Computed values

δ1-MoN; r2SCAN+rVV10; conventional cell volume: 20.11 Å³; number of atoms in the cell: 2
CuPb₂P₃ [Imm2]; GGA-PBEsol; volume of the unit cell (12 atoms): 289.2 Å³
GeSi₃ [P-3m1]; DFT-LDA; unit cell volume: 160.4 Å³; number of formula units Z: 2
Sc2YN3 [P-3m1]; GGA-PBE; unit cell volume: 75.49 Å³; number of formula units Z: 1
Ta₈Pb [I4/mmm]; HSE; volume of the conventional unit cell (18 atoms): 337.1 Å³; volume per atom: 18.73 Å³
GaAs [Cmc2₁]; GFN1-xTB (tight binding); unit cell volume (Z = 4): 192.5 Å³; volume per atom: 24.06 Å³
BiS₂ [C2/m]; r2SCAN+rVV10; unit-cell volume: 576.5 Å³; number of atoms in the cell: 24; volume per atom: 24.02 Å³
Ca7Hf12SnO32 [Cm]; r²SCAN; unit cell volume: 1479 Å³; number of atoms in the cell: 104
Sc3BiO [Pm-3m]; r²SCAN; cell volume V (Z = 1): 90.71 Å³
Mg₂Ge₃O₈ [C2/m]; rigid-ion Morse (force field); volume of the conventional unit cell (26 atoms): 274.4 Å³
AuAgLi₂ [Fm-3m]; vdW-DF-cx; unit cell volume (Z = 4): 240.5 Å³
FePdNi₂ [P4/mmm]; GGA-PBEsol; unit cell volume: 47.16 Å³; number of atoms in the cell: 4
CaMg₂ [P6₃/mmc]; PBE+D3; unit cell volume (12 atoms): 323.5 Å³
Ca₂LaTi₂N₅ [I4/mmm]; r²SCAN; unit cell volume (20 atoms): 290.2 Å³
CsKY₂Cd₂N₄ [I-42m]; PET-MAD-S 1.6 (machine-learned potential); volume of the conventional unit cell: 478.1 Å³; number of formula units Z: 2; volume per atom: 23.91 Å³
TiTaCo₄Pt₂ [Pmm2]; r²SCAN (remark: doubtful); unit-cell volume: 104.2 Å³; number of atoms in the cell: 8
ordered Mg₀.₂₅Cd₀.₂₅Zn₀.₅Te [Pm]; MACE-MPA-0+D3(BJ) (machine-learned potential); unit cell volume (8 atoms): 251.0 Å³; volume per atom: 31.38 Å³
infinite-layer LaNiO₂; DFT-LDA; unit-cell volume (4 atoms): 49.16 Å³; volume per atom: 12.29 Å³
Ge4SSe2Te [P4mm]; PET-MAD-S 1.6 (machine-learned potential); volume of the conventional unit cell (8 atoms): 188.2 Å³
Hf4Au3AlN2 [P-3m1]; r²SCAN; volume of the unit cell (20 atoms): 325.6 Å³
L10 AgAu [P4/mmm]; PET-MAD-S 1.6 (machine-learned potential); cell volume (Z = 1): 35.22 Å³; volume per atom: 17.61 Å³
KLiTe [P4/nmm]; r²SCAN; volume of the conventional unit cell: 180.5 Å³; number of formula units Z: 2
Nb₃V₈Sb [P3m1]; r²SCAN; volume of the conventional unit cell: 181.4 Å³; number of atoms in the cell: 12
Ca₂Rh₂Sn₃ [C2/m]; r²SCAN; unit-cell volume (Z = 2): 313.9 Å³
LaLuCu₂O₆ [R32]; GGA-PBEsol; cell volume V (hexagonal axes): 325.8 Å³; number of formula units Z: 3; volume per atom: 10.86 Å³
Pd₃NiGe₄ [Pm]; GGA-PBEsol; conventional cell volume (8 atoms): 121.5 Å³
Ag₂HgAl₂Se₅ [Cm]; r²SCAN; unit-cell volume (Z = 2): 511.4 Å³; volume per atom: 25.57 Å³
HfCo2B2 [I4/mmm]; r²SCAN; volume of the conventional unit cell: 100.0 Å³; number of formula units Z: 2
SrCa₂LaNi₈ [R3m]; SevenNet-0 (machine-learned potential); unit cell volume (hexagonal axes): 578.9 Å³; number of formula units Z: 3
HfTaCSi [R3m]; LAK; unit cell volume (hexagonal axes): 179.4 Å³; number of atoms in the cell: 12; volume per atom: 14.95 Å³
ordered LuTlS₀.₅Se₁.₅ [P3m1]; PET-OMAD-S (machine-learned potential); cell volume V (8 atoms): 207.3 Å³; volume per atom: 25.91 Å³
MnTiO₃-II; r2SCAN+U+rVV10; volume of the conventional unit cell (hexagonal axes): 320.4 Å³; number of formula units Z: 6; volume per atom: 10.68 Å³